Simulation summary

Calculations on Cu₂BeGeSe₄ (I4̄2m, #121) with HSE06 yield a unit cell volume of 327.2 Å³ and a number of formula units Z of 2.

Calculations on LaThPbSb (Pmm2, #25) with r2SCAN yield a unit cell volume of 829.2 Å³ and a number of atoms in the cell of 24.

Calculations on Ti₄C₃Bi (P6₃/mmc, #194) with r2SCAN yield a volume of the unit cell (16 atoms) of 206.6 Å³.

Calculations on NiFeOF₃ (C2/m, #12) with r2SCAN yield a volume of the conventional unit cell of 264.5 Å³, a number of formula units Z of 4 and a volume per atom of 11.02 Å³.

Calculations on Sr₂Ag₂MgO₂Se₂ (I4/mmm, #139) with SOGGA11 yield a cell volume of 344.1 Å³, a number of atoms in the cell of 18 and a volume per atom of 19.12 Å³.

Calculations on Ca2TiSiO6 (Fm-3m) with PBEsol yield a cell volume (Z = 4) of 406.0 Å³.

Calculations on Zr₃VC₄ (Pm3̄m, #221) with PBEsol yield a unit cell volume of 94.40 Å³ and a number of formula units Z of 1.

With r2SCAN, we obtain for Al₂Sn₂Se₃S (Fmm2, #42) a volume of the unit cell of 824.6 Å³ and a number of formula units Z of 4.

With rSCAN, we obtain for InBN2 (R3m) a cell volume V (hexagonal axes) of 125.6 Å³, a number of atoms in the cell of 12 and a volume per atom of 10.47 Å³.

With PET-OMat-S (machine-learned potential), we obtain for NiFe (R3̄m, #166) a cell volume V (hexagonal axes, 6 atoms) of 67.31 Å³.

With PBEsol, we obtain for AgAlTe2 (I-42d) a cell volume (Z = 4) of 476.6 Å³.

Calculations on Cu₃MgFe₂O₈ (C2/m, #12) with r²SCANh yield a cell volume of 281.7 Å³ and a number of formula units Z of 2.

Calculations on GeSb2Te4 (I-4m2) with PW91 yield a unit cell volume of 454.9 Å³, a number of formula units Z of 2 and a volume per atom of 32.49 Å³.

With MACE-MPA-0 (machine-learned potential), we obtain for Sc₂SbSe (R3̄m, #166) a unit-cell volume (hexagonal axes) of 275.7 Å³, a number of formula units Z of 3 and a volume per atom of 22.98 Å³.

Calculations on C₅H₅N₉ (P1̄, #2) with r²SCAN+rVV10 yield a conventional cell volume of 373.9 Å³, a number of formula units Z of 2 and a volume per atom of 9.840 Å³.

With PBEsol, we obtain for Ir₃CuAl₆ (P3m1, #156) a unit-cell volume (10 atoms) of 153.8 Å³.

Calculations on CaMg₅Ni₂O₈ (I4/mmm, #139) with r2SCAN yield a unit cell volume of 311.7 Å³ and a number of formula units Z of 2.

Calculations on MgScIrSn (F4̄3m, #216) with MACE-MPA-0 (machine-learned potential) yield a volume of the unit cell (Z = 4) of 287.2 Å³.

Calculations on La5Si2C2 (Pbam) with r2SCAN yield a cell volume of 458.1 Å³ and a number of formula units Z of 2.

Calculations on GeSb2Se2Te2 (R3m) with rVV10 yield a unit-cell volume (hexagonal axes, 21 atoms) of 624.1 Å³ and a volume per atom of 29.72 Å³.

With PET-OMat-S (machine-learned potential), we obtain for NbRh₃Ga₂ (P4/mmm, #123) a unit cell volume (Z = 1) of 87.74 Å³.

Calculations on ordered Cd₀.₅Hg₀.₅S (R3m, #160) with RPBE yield a conventional cell volume (hexagonal axes) of 331.9 Å³ and a number of atoms in the cell of 12.

With r2SCAN, we obtain for KBa₂Br₅ (P2₁/c, #14) a cell volume V (32 atoms) of 1158 Å³.

Calculations on Sr₂Ca₆IrPt (Fm3̄m, #225) with r2SCAN yield a unit cell volume (Z = 4) of 1468 Å³.

With r2SCAN, we obtain for Mg₂Cd₃Te₅ (I4̄m2, #119) a unit cell volume of 692.6 Å³ and a number of formula units Z of 2.

Calculations on Li₉Mn₂P₄H (I4/m, #87) with r²SCAN+rVV10 yield a unit-cell volume (32 atoms) of 485.4 Å³ and a volume per atom of 15.17 Å³.

With r2SCAN, we obtain for CoAlGeO₅ (P1̄, #2) a unit cell volume of 143.7 Å³ and a number of atoms in the cell of 16.

With SevenNet-l3i5 (machine-learned potential), we obtain for TiIrCoIn (F-43m) a unit cell volume of 244.2 Å³ and a number of atoms in the cell of 16.

With rev-vdW-DF2, we obtain for manganese metagermanate (MnGeO₃) (Pbca, #61) a conventional cell volume of 985.6 Å³ and a number of atoms in the cell of 80.

With HSE06+D3(BJ), we obtain for SiTeS (C2, #5) a volume of the unit cell of 336.4 Å³, a number of atoms in the cell of 12 and a volume per atom of 28.03 Å³.

Calculations on digallium tetrabromide (GaBr₂) (P3̄m1, #164) with LDA yield a unit cell volume (3 atoms) of 75.00 Å³ and a volume per atom of 25.00 Å³.

With PBE, we obtain for LaLuO3 (P21/m) a cell volume (Z = 2) of 148.2 Å³.